Computed values

mBEEF gives FeAl2Cd4 (space group No. 12) (remark: doubtful: it includes the strain energy of another functional's geometry) an enthalpy of mixing ΔH_mix from the Cmcm end members FeAl6 and FeCd6 of 97.20 meV per atom.